[rigid-ion Morse (force field)] Mg₂ZnO₃ (#71): volume of the unit cell = 112.4 Å³, number of formula units Z = 2
[r2SCAN] Cu₄Si₃ (#139): volume of the unit cell (14 atoms) = 177.2 Å³, volume per atom = 12.66 Å³